{"formula": "trigonal scandium(III) selenide", "sg": "P-31c", "xc": "r2SCAN shifted to the HSE06 gap", "n(0)": 2.79, "electronic dielectric constant": 7.77, "refractive index at 589 nm": 3.31, "long-wavelength Δn": 0.032, "birefringence (λ = 589 nm)": 0.044, "direct absorption onset at α = 1 μm⁻¹ [eV]": 2.18}
{"formula": "orthorhombic cesium permanganate", "sg": "Pnma", "xc": "r2SCAN shifted to the HSE06 gap", "n(0)": 1.98, "electronic dielectric constant": 3.90, "refractive index at 589 nm": 2.09, "long-wavelength Δn": 0.011, "birefringence (λ = 589 nm)": 0.011, "Abbe no.": 10}